DFT results

| compound | symmetry | theory | m*_DOS (electrons) [mₑ] | effective conduction band density of states (300 K) [per cm³] | spacing of the two lowest CBs [eV] | m_h* [mₑ] | m_h* (DOS) [mₑ] | valence band effective density of states N_v at 300 K [per cm³] |
|---|---|---|---|---|---|---|---|---|
| NaRb2AsCl6 | I4/m, no. 87 | r²SCAN+rVV10 | 1.9 | 6.6e+19 | 0.64 | 3.1 | 5.8 | 3.5e+20 |